{"compound": "cubic Ra2UHfO6", "space_group": "Fm-3m", "method": "r²SCAN+U", "energy above hull [meV/atom]": 2, "density [g/cm³]": 9.70}
{"compound": "C14H15NO2S2", "space_group": "P21", "method": "r²SCAN+rVV10", "energy above hull [meV/atom]": 241, "cohesive energy [eV/atom]": 4.77, "density [g/cm³]": 1.42}
{"compound": "trigonal SrCd2Cl6", "space_group": "P-31m", "method": "r²SCAN+rVV10", "energy above hull [meV/atom]": 26, "cohesive energy [eV/atom]": 3.29, "density [g/cm³]": 3.59}
{"compound": "tetragonal SrMg14NiO16", "space_group": "P4/mmm", "method": "r²SCAN+U", "energy above hull [meV/atom]": 99, "density [g/cm³]": 3.89}
{"compound": "NaCmMo2O8", "space_group": "I-4", "method": "r2SCAN", "energy above hull [meV/atom]": 0.0, "cohesive energy [eV/atom]": 5.81, "density [g/cm³]": 6.19, "net moment [μB per formula unit]": 0.00, "formation energy with spin-orbit coupling [eV/atom]": -2.564}
{"compound": "orthorhombic TlPbI3", "space_group": "Cmcm", "method": "r²SCAN+rVV10", "energy above hull [meV/atom]": 0.0, "cohesive energy [eV/atom]": 2.70, "density [g/cm³]": 6.48, "formation energy with spin-orbit coupling [eV/atom]": -0.647, "experiment": "density 6.39 g/cm³ (single crystal)"}
{"compound": "Li2BaSrH6", "space_group": "Fm-3m", "method": "r2SCAN", "energy above hull [meV/atom]": 8, "cohesive energy [eV/atom]": 2.71, "density [g/cm³]": 3.42}
{"compound": "rhombohedral Sn5Te4S", "space_group": "R3m", "method": "r²SCAN+rVV10", "energy above hull [meV/atom]": 29, "cohesive energy [eV/atom]": 3.34, "density [g/cm³]": 6.27, "formation energy with spin-orbit coupling [eV/atom]": -0.289}